As measured, UNTe (P4/nmm) has a density of 10.24 g/cm³ (PbFCl type, measured directly, not X-ray density, direct density measurement). With r2SCAN+rVV10, we obtain for UNTe in P4/nmm, no. 129 a crystallographic density D_x of 10.31 g/cm3, a decomposition energy ΔE_d (compound minus competing phases) of -61 meV/atom, an atomization energy per atom of 5.89 eV atom⁻¹ and a DOS at the Fermi level of 0.46 per eV per atom.
Calculations on K2PtIrTe4 in P-3m1, no. 164 with DFT-r2SCAN yield a crystallographic density D_x of 7.05 g/cm3, an atomization energy per atom of 3.58 eV atom⁻¹ and a DOS at the Fermi level of 0.40 per eV per atom.
With optB86b-vdW, we obtain for SmHoIn2O6 in Amm2, no. 38 a crystallographic density D_x of 8.37 g/cm3 and a decomposition energy ΔE_d (compound minus competing phases) of 36 meV/atom.
Calculations on CsPbBrF2 in P4mm with DFT-r2SCAN yield a crystallographic density D_x of 5.11 g/cm3 and an atomization energy per atom of 3.60 eV atom⁻¹.